We ran HSE06 with spin–orbit coupling on the AlGaAs (Al content 75%)–In0.375Al0.25Ga0.375As0.125P0.875 heterointerface on AlAs(001) and found that its barrier height for electrons going from Al0.75Ga0.25As to In0.375Al0.25Ga0.375As0.125P0.875 is 0.0297 eV, its barrier height for holes going from Al0.75Ga0.25As to In0.375Al0.25Ga0.375As0.125P0.875 is 0.102 eV, its calculated energy gap of Al0.75Ga0.25As is 1.97 eV and its calculated energy gap of In0.375Al0.25Ga0.375As0.125P0.875 is 2.10 eV.

We ran HSE06 with spin–orbit coupling on the SiGe (Ge content 50%)–SiSn (Sn content 9.375%) heterointerface on Si0.5Ge0.5(110) and found that its barrier height for electrons going from Si0.5Ge0.5 to Si0.90625Sn0.09375 is -0.240 eV, its barrier height for holes going from Si0.5Ge0.5 to Si0.90625Sn0.09375 is 0.113 eV, its calculated energy gap of Si0.5Ge0.5 is 0.991 eV and its calculated energy gap of Si0.90625Sn0.09375 is 0.863 eV.

When the AlGaAs (Al content 12.5%)–InGaP (In content 37.5%) heterointerface on GaAs(001) is calculated with HSE06 with spin–orbit coupling, the barrier height for electrons going from Al0.125Ga0.875As to In0.375Ga0.625P is 0.153 eV, the barrier height for holes going from Al0.125Ga0.875As to In0.375Ga0.625P is 0.359 eV, the calculated energy gap of Al0.125Ga0.875As is 1.439 eV and the calculated energy gap of In0.375Ga0.625P is 1.951 eV.

When the GaSb–AlGaSb (Al content 87.5%) heterointerface on GaSb(001) is calculated with HSE06 with spin–orbit coupling, the barrier height for electrons going from GaSb to Al0.875Ga0.125Sb is 0.413 eV, the barrier height for holes going from GaSb to Al0.875Ga0.125Sb is 0.391 eV, the calculated energy gap of GaSb is 0.589 eV and the calculated energy gap of Al0.875Ga0.125Sb is 1.394 eV.

When the InGaP (In content 68.75%)–AlGaAs (Al content 81.25%) heterointerface on GaAs(001) is calculated with HSE06 with spin–orbit coupling, the barrier height for electrons going from In0.6875Ga0.3125P to Al0.8125Ga0.1875As is 0.248 eV, the barrier height for holes going from In0.6875Ga0.3125P to Al0.8125Ga0.1875As is 0.048 eV, the calculated energy gap of In0.6875Ga0.3125P is 1.670 eV and the calculated energy gap of Al0.8125Ga0.1875As is 1.967 eV.

When the InGaAs (In content 37.5%)–GaAsP (P content 43.75%) heterointerface on GaAs(001) is calculated with HSE06 with spin–orbit coupling, the barrier height for electrons going from In0.375Ga0.625As to GaAs0.5625P0.4375 is 0.574 eV, the barrier height for holes going from In0.375Ga0.625As to GaAs0.5625P0.4375 is 0.274 eV, the calculated energy gap of In0.375Ga0.625As is 0.823 eV and the calculated energy gap of GaAs0.5625P0.4375 is 1.67 eV.

We ran HSE06 with spin–orbit coupling on GaAs0.0625P0.8125Sb0.125/Al0.4375Ga0.5625P on In0.0625Ga0.9375P(001) and found that its barrier height for electrons going from GaAs0.0625P0.8125Sb0.125 to Al0.4375Ga0.5625P is -0.175 eV, its barrier height for holes going from GaAs0.0625P0.8125Sb0.125 to Al0.4375Ga0.5625P is 0.701 eV, its calculated energy gap of GaAs0.0625P0.8125Sb0.125 is 1.680 eV and its calculated energy gap of Al0.4375Ga0.5625P is 2.205 eV.

When the InGaN (In content 25%)–AlGaN (Al content 81.25%) heterointerface on GaN(0001) is calculated with HSE06 with spin–orbit coupling, the barrier height for electrons going from In0.25Ga0.75N to Al0.8125Ga0.1875N is 1.68 eV, the calculated energy gap of In0.25Ga0.75N is 2.30 eV and the calculated energy gap of Al0.8125Ga0.1875N is 4.67 eV.

When Zn0.4375Mg0.5625S0.875Se0.125/Ge on Ge(110) is calculated with HSE06 with spin–orbit coupling (remark: this method failed a lab check: barrier for electrons), the barrier height for electrons going from Zn0.4375Mg0.5625S0.875Se0.125 to Ge is -0.216 eV.

We ran HSE06 with spin–orbit coupling on the GaAsSb (Sb content 93.75%)–InAlAs (In content 87.5%) heterointerface on In0.9375Ga0.0625As(001) and found that its barrier height for electrons going from GaAs0.0625Sb0.9375 to In0.875Al0.125As is -0.677 eV, its barrier height for holes going from GaAs0.0625Sb0.9375 to In0.875Al0.125As is 0.629 eV, its calculated energy gap of GaAs0.0625Sb0.9375 is 0.577 eV and its calculated energy gap of In0.875Al0.125As is 0.530 eV.

We ran HSE06 with spin–orbit coupling on the CdSe–CdSSe (Se content 43.75%) heterointerface on ZnTe(001) and found that its barrier height for electrons going from CdSe to CdS0.5625Se0.4375 is 0.062 eV, its barrier height for holes going from CdSe to CdS0.5625Se0.4375 is 0.208 eV, its calculated energy gap of CdSe is 1.381 eV and its calculated energy gap of CdS0.5625Se0.4375 is 1.652 eV.

When the β-(Al0.375Ga0.625)2O3–β-(Al0.75In0.25)2O3 heterointerface on β-AlIn0.25Ga0.75O3(001) is calculated with a dielectric-dependent hybrid with spin–orbit coupling, the barrier height for electrons going from β-(Al0.375Ga0.625)2O3 to β-(Al0.75In0.25)2O3 is 0.167 eV, the calculated energy gap of β-(Al0.375Ga0.625)2O3 is 5.803 eV and the calculated energy gap of β-(Al0.75In0.25)2O3 is 6.125 eV.